Simulation summary

Task: estimate the r²SCAN with HSE06 band edges result for interstitial Sc in ScTaO4 (Pnc2) (in the growth that favours it most) (remark: further charges may be stable).
Answer: formation energy with Fermi level at valence band top (charge +3) -8.96 eV, formation energy with Fermi level at valence band top (charge +2) -4.68 eV and formation energy with Fermi level at valence band top (charge +1) -0.10 eV

Q: What does r²SCAN with HSE06 band edges give for N on O's site in Cd2OSe (I-42d) (in the growth that favours it most)?
A: The formation energy with Fermi level at valence band top (charge +1) is 3.06 eV, the formation energy with Fermi level at valence band top (charge 0) is 2.95 eV and the formation energy with Fermi level at valence band top (charge -1) is 3.72 eV.

Q: What does r²SCAN+rVV10 with HSE06 band edges give for a S vacancy defect (Vac_S) in Cl9 Cs5 Nb2 S4 (Immm, No. 71) (at the chemical potential limit most favorable to the defect)?
A: The formation energy with Fermi level at valence band top (charge 0) is 0.19 eV and the formation energy with Fermi level at valence band top (charge -1) is 2.38 eV.

Q: What does r²SCAN with HSE06 band edges give for interstitial Ag in Ag2GeS3 (Cmc21) (in the growth that favours it most)?
A: The formation energy with Fermi level at valence band top (charge +1) is -0.09 eV and the formation energy with Fermi level at valence band top (charge -1) is 2.84 eV.

Q: What does r²SCAN with HSE06 band edges give for Zr on the Ti site (Zr_Ti) in tetragonal perovskite barium titanate (at the chemical potential limit most favorable to the defect) (remark: By its imaginary polar vibration the perfect crystal would distort at 0 K, and these numbers are for the undistorted form)?
A: The formation energy with Fermi level at valence band top (charge 0) is 0.07 eV.

Q: What does r²SCAN with HSE06 band edges give for P on the Ge site (P_Ge) in Al6 Ge5 (R-3c, No. 167) (growth environment most conducive to this defect, lattice site 12c (0, 0, 0.14))?
A: The formation energy with Fermi level at valence band top (charge +1) is 0.47 eV and the formation energy with Fermi level at valence band top (charge 0) is 1.29 eV.

Task: estimate the r²SCAN with HSE06 band edges result for F on the Se site (F_Se) in B1 Cu1 Se2 (Pna2_1, No. 33) (under growth conditions most conducive to the defect, on the 4a site at (0.11, 0.14, 0.61)).
Answer: formation energy with Fermi level at valence band top (charge +1) 1.22 eV, formation energy with Fermi level at valence band top (charge 0) 2.60 eV, formation energy with Fermi level at valence band top (charge -1) 3.49 eV, formation energy with Fermi level at valence band top (charge -2) 5.55 eV and formation energy with Fermi level at valence band top (charge -3) 8.26 eV

Q: What does r²SCAN with HSE06 band edges give for Cl on the S site (Cl_S) in Ir1 S1 Sb1 (Pbca, No. 61) (at the chemical potential limit most favorable to the defect) (remark: further charges may be stable)?
A: The formation energy with Fermi level at valence band top (charge +1) is 0.09 eV and the formation energy with Fermi level at valence band top (charge 0) is 2.01 eV.

Q: What does r²SCAN with HSE06 band edges give for a S vacancy defect (Vac_S) in Ag1 Ga1 S1 Se1 (I2_12_12_1, No. 24) (at the chemical potential limit most favorable to the defect)?
A: The formation energy with Fermi level at valence band top (charge +2) is 0.29 eV, the formation energy with Fermi level at valence band top (charge +1) is 1.79 eV, the formation energy with Fermi level at valence band top (charge 0) is 1.63 eV, the formation energy with Fermi level at valence band top (charge -1) is 3.10 eV and the formation energy with Fermi level at valence band top (charge -2) is 4.98 eV.

Q: What does r²SCAN+rVV10 with HSE06 band edges give for a S vacancy defect (Vac_S) in ordered W0.75Mo0.25S2 (P-6m2, No. 187) (2h (1/3, 2/3, z) site with z = 0.44, growth conditions minimizing the defect formation energy)?
A: The formation energy with Fermi level at valence band top (charge 0) is 1.77 eV and the formation energy with Fermi level at valence band top (charge -1) is 2.67 eV.

Q: What does r²SCAN+rVV10 with HSE06 band edges give for Li on Sr's site in SrAu2SnSe4 (I222) (in the growth that favours it most)?
A: The formation energy with Fermi level at valence band top (charge 0) is 0.58 eV and the formation energy with Fermi level at valence band top (charge -1) is 0.62 eV.

Q: What does r²SCAN+rVV10 with HSE06 band edges give for Cl on the O site (Cl_O) in O1 Si1 Sr3 (Pnma, No. 62) (at the chemical potential limit most favorable to the defect) (remark: further charges may be stable)?
A: The formation energy with Fermi level at valence band top (charge 0) is 1.77 eV.

Q: What does r²SCAN+rVV10 with HSE06 band edges give for Ba on the K site (Ba_K) in As2 B1 K3 (C2/c, No. 15) (8f site at (0.2, 0.45, 0.98), most favorable growth conditions for the defect) (remark: further charges may be stable)?
A: The formation energy with Fermi level at valence band top (charge +1) is 0.51 eV.

Task: estimate the r²SCAN with HSE06 band edges result for Yb on Na's site in monoclinic NaSbS2 (C2/c) (in the growth that favours it most) (remark: further charges may be stable).
Answer: formation energy with Fermi level at valence band top (charge +2) -0.61 eV, formation energy with Fermi level at valence band top (charge +1) -0.20 eV and formation energy with Fermi level at valence band top (charge -1) 2.21 eV

Q: What does r²SCAN+rVV10 with HSE06 band edges give for interstitial H (H_i) in ordered Hf0.75Zr0.25S2 (R-3m, No. 166) (at the chemical potential limit most favorable to the defect)?
A: The formation energy with Fermi level at valence band top (charge +1) is -0.09 eV, the formation energy with Fermi level at valence band top (charge 0) is 1.59 eV and the formation energy with Fermi level at valence band top (charge -1) is 3.28 eV.

Q: What does r²SCAN+rVV10 with HSE06 band edges give for Se on the S site (Se_S) in Ag1 La1 S1 Se2 Sr1 (Cmcm, No. 63) (at the chemical potential limit most favorable to the defect)?
A: The formation energy with Fermi level at valence band top (charge 0) is -0.01 eV.

Task: estimate the r²SCAN+rVV10 with HSE06 band edges result for a La vacancy defect (Vac_La) in As1 La1 Se1 Sr1 (R3m, No. 160) (at the chemical potential limit most favorable to the defect).
Answer: formation energy with Fermi level at valence band top (charge +3) 1.78 eV, formation energy with Fermi level at valence band top (charge +2) 1.92 eV, formation energy with Fermi level at valence band top (charge +1) 2.52 eV, formation energy with Fermi level at valence band top (charge -1) 4.57 eV, formation energy with Fermi level at valence band top (charge -2) 5.26 eV and formation energy with Fermi level at valence band top (charge -3) 5.94 eV

Q: What does r²SCAN with HSE06 band edges give for S on O's site in cubic La2O3 (Ia-3) (in the growth that favours it most) (remark: further charges may be stable)?
A: The formation energy with Fermi level at valence band top (charge +4) is -3.87 eV, the formation energy with Fermi level at valence band top (charge +3) is -1.93 eV, the formation energy with Fermi level at valence band top (charge +2) is -1.50 eV, the formation energy with Fermi level at valence band top (charge +1) is 0.60 eV, the formation energy with Fermi level at valence band top (charge 0) is 1.90 eV and the formation energy with Fermi level at valence band top (charge -1) is 6.35 eV.

Q: What does r²SCAN with HSE06 band edges give for Pm on the Na site (Pm_Na) in ordered Rb0.5Na0.5ZnP (P-3m1, No. 164) (at the chemical potential limit most favorable to the defect) (remark: further charges may be stable)?
A: The formation energy with Fermi level at valence band top (charge +2) is -0.46 eV.

Task: estimate the r²SCAN with HSE06 band edges result for a native O interstitial (O_i) in O6 Pb1 Ti2 (C2/m, No. 12) (assuming phase equilibrium with the bulk decomposition products).
Answer: formation energy with Fermi level at valence band top (charge -2) 6.70 eV

Q: What does r²SCAN with HSE06 band edges give for a Mg vacancy defect (Vac_Mg) in MgSe2O5 (magnesium diselenite) (Pbcn, No. 60) (at the chemical potential limit most favorable to the defect)?
A: The formation energy with Fermi level at valence band top (charge +2) is 3.03 eV, the formation energy with Fermi level at valence band top (charge +1) is 3.68 eV, the formation energy with Fermi level at valence band top (charge 0) is 3.95 eV, the formation energy with Fermi level at valence band top (charge -1) is 4.20 eV and the formation energy with Fermi level at valence band top (charge -2) is 5.44 eV.

Task: estimate the r²SCAN with HSE06 band edges result for interstitial As in Mg3As2 (Ia-3) (in the growth that favours it most) (remark: further charges may be stable).
Answer: formation energy with Fermi level at valence band top (charge +3) 0.28 eV, formation energy with Fermi level at valence band top (charge +2) 0.71 eV, formation energy with Fermi level at valence band top (charge +1) 1.22 eV, formation energy with Fermi level at valence band top (charge 0) 1.83 eV, formation energy with Fermi level at valence band top (charge -1) 2.94 eV and formation energy with Fermi level at valence band top (charge -2) 5.92 eV

Task: estimate the r²SCAN+rVV10 with HSE06 band edges result for Se vacancy in Bi3InSe6 (R3m) (site 3a at 0 0 0.41, in the growth that favours it most) (remark: further charges may be stable).
Answer: formation energy with Fermi level at valence band top (charge +2) -0.05 eV, formation energy with Fermi level at valence band top (charge +1) 0.67 eV and formation energy with Fermi level at valence band top (charge 0) 1.19 eV

Q: What does r²SCAN with HSE06 band edges give for a native Zr interstitial (Zr_i) in c-zirconium(IV) nitride (assuming phase equilibrium with the bulk decomposition products) (remark: further charges may be stable)?
A: The formation energy with Fermi level at valence band top (charge +4) is 10.04 eV, the formation energy with Fermi level at valence band top (charge +3) is 11.15 eV, the formation energy with Fermi level at valence band top (charge +2) is 11.98 eV and the formation energy with Fermi level at valence band top (charge +1) is 13.54 eV.

Q: What does r²SCAN+rVV10 with HSE06 band edges give for Sb on the Bi site (Sb_Bi) in Bi1 Sb7 Te12 (C2/m, No. 12) (at the chemical potential limit most favorable to the defect) (remark: Its formation energy is below zero at every Fermi level, so either the crystal takes up this defect in bulk, or a competing phase that would limit it isn't listed)?
A: The formation energy with Fermi level at valence band top (charge 0) is -0.13 eV.

Task: estimate the r²SCAN with HSE06 band edges result for Ge on Sn's site in half-Heusler ZrNiSn (F-43m) (in the growth that favours it most).
Answer: formation energy with Fermi level at valence band top (charge 0) 0.20 eV

Task: estimate the r²SCAN with HSE06 band edges result for Ca on Zr's site in perovskite CaZrS3 (Pnma) (in the growth that favours it most) (remark: further charges may be stable).
Answer: formation energy with Fermi level at valence band top (charge 0) 3.02 eV, formation energy with Fermi level at valence band top (charge -1) 3.25 eV and formation energy with Fermi level at valence band top (charge -2) 3.55 eV

Q: What does r²SCAN with HSE06 band edges give for N on the O site (N_O) in Ba1 La2 O4 (Pnma, No. 62) (growth environment most conducive to this defect, lattice site 4c (0.29, 0.25, 0.82))?
A: The formation energy with Fermi level at valence band top (charge +3) is -2.60 eV, the formation energy with Fermi level at valence band top (charge +2) is -1.27 eV, the formation energy with Fermi level at valence band top (charge 0) is 1.45 eV and the formation energy with Fermi level at valence band top (charge -1) is 3.61 eV.

Q: What does r²SCAN+rVV10 with HSE06 band edges give for F on the O site (F_O) in I2 O1 Ta1 (C2/m, No. 12) (assuming phase equilibrium with the bulk decomposition products) (remark: further charges may be stable)?
A: The formation energy with Fermi level at valence band top (charge +1) is -0.93 eV.

Q: What does r²SCAN with HSE06 band edges give for Cu on the Sr site (Cu_Sr) in Cu1 F1 Sr1 Te1 (P4/nmm, No. 129) (at the chemical potential limit most favorable to the defect) (remark: further charges may be stable)?
A: The formation energy with Fermi level at valence band top (charge -1) is 1.55 eV and the formation energy with Fermi level at valence band top (charge -3) is 6.21 eV.

Task: estimate the r²SCAN+rVV10 with HSE06 band edges result for Mo on the W site (Mo_W) in ordered W0.5Mo0.5S2 (P-3m1, No. 164) (at the chemical potential limit most favorable to the defect).
Answer: formation energy with Fermi level at valence band top (charge 0) -0.06 eV

Q: What does r²SCAN+rVV10 with HSE06 band edges give for Pr on the Ca site (Pr_Ca) in ordered Ca3BiAs0.5P0.5 (P2_1/c, No. 14) (4e position (0.25, 0.69, 0.05), grown under conditions most conducive to this defect) (remark: further charges may be stable)?
A: The formation energy with Fermi level at valence band top (charge +1) is -0.11 eV and the formation energy with Fermi level at valence band top (charge -1) is 2.89 eV.